Calculated properties

[DFT-r2SCAN] Cu4ZnFeGe2S8 (space group Amm2): mean on-site interatomic force constant (IFC) for Cu = 71 N/m, mean on-site interatomic force constant (IFC) for Zn = 100 N/m, mean on-site interatomic force constant (IFC) for Fe = 128 N/m, mean on-site interatomic force constant (IFC) for Ge = 224 N/m, mean on-site interatomic force constant (IFC) for S = 158 N/m
[DFT-HSE06] hexagonal K2BO3 (space group P6_3/mmc, hexagonal): largest absolute integrated magnetization in any O atomic sphere = 0.23 Bohr magnetons
[DFT-r2SCAN] HoIrIn (space group P-62m): shear modulus = 37.6 GPa, Young modulus = 102 GPa, Poisson's ratio σ = 0.36, mass per unit volume = 12.5 g/cm^3, bulk modulus (K) = 122 GPa, universal anisotropy index A^U = 0.31
[r²SCAN+rVV10 shifted to the HSE06 gap] monoclinic Ga2TeSe2 (space group Cc, monoclinic): RI (long-wavelength limit) = 2.90, electronic contribution to the dielectric constant = 8.38, real refractive index (589 nm) = 3.28, Δn(λ → ∞) = 0.188, birefringence (λ = 589 nm) = 0.255, photon energy at which the direct absorption coefficient reaches 1 μm⁻¹ = 1.25 eV
[DFT-r2SCAN] monoclinic KBiO2 (space group C2/c, monoclinic), +1% equibiaxial strain in (010): static εr = 13
[DFT-HSE06] hexagonal PuCl3 (space group P6_3/m, hexagonal): theoretical Eg^dir = 3.26 eV
[r²SCAN+rVV10] Ba5O4 (space group I4/m): mean Bader effective charge QB of Ba = 1.19 e, mean Bader effective charge QB of O = -1.49 e
[r²SCAN+U+rVV10] TlCrH2Cl8 (space group P-1): conduction-band effective mass at 14° from the c axis = 0.60 m₀, me* at 14° from [110] = 0.78 m₀, me* at 5° from [1−10] = 5.0 m₀
[r²SCAN+rVV10] Ti5Si3 (10-10)/ZrSiS (001) interface: separation work = 2.69 J/m2, minimum interfacial distance = 2.46 Å, contact potential difference = -1.12 eV
[r²SCAN+rVV10] rhombohedral PuCl6 (space group R-3, rhombohedral): net magnetic moment μ = 0.3 Bohr magnetons per atom
[a dielectric-dependent hybrid+SOC] β-Al1.5In0.5O3/β-Ga2O3 on β-AlGaO3(010) (remark: this method failed a lab check: barrier for holes): VBM of β-Al1.5In0.5O3 relative to β-Ga2O3 = -0.229 eV
[B1WC] monoclinic ZnGaAlS2O2 (space group C2, monoclinic): volume = 16 A^3/atom